{"compound": "tetragonal Mn6NiPt", "space_group": "No. 123", "method": "r²SCAN", "sizes of spin moments (with spin-orbit coupling, Mn) [μB]": 3.73, "sizes of spin moments (with spin-orbit coupling, Ni) [μB]": 0.31, "net spin moment (with spin-orbit coupling) [μB per formula unit]": 7.94}
{"compound": "RbTmO2", "space_group": "R-3m", "system": "interstitial Tm", "method": "r2SCAN with HSE06 band edges", "remark": "further charges may be stable", "zero phonon line (hole capture at charge +1) [eV]": 3.17, "relaxation energy (hole capture at charge +1) [eV]": 0.53, "mean phonon energy (hole capture at charge +1) [meV]": 60, "emission peak if radiative (hole capture at charge +1) [eV]": 2.64}